First-principles data

Compound; Space group; Functional; Remark; Total spin moment [μB/formula unit]
Be3Zn2Si5N10; Pc; HSE06; -; 0.00
ErPt2Si2; I4/mmm; r²SCAN; 4f moments left out; 0.00
CsAcO2; P4/nmm; r2SCAN+rVV10; -; 0.00
In2AlP3; Imm2; r2SCAN+rVV10; -; 0.00
Al2NiCo3; Cm; r²SCAN; another spin order may be lower; 4.91
Ni5Co2Fe3; P3m1; PBEsol; another spin order may be lower; 13.29
Mn2Fe8O25P5; C2/c; r2SCAN+U; -; 0.00
Be8B3; I4/mmm; r²SCAN; -; 0.00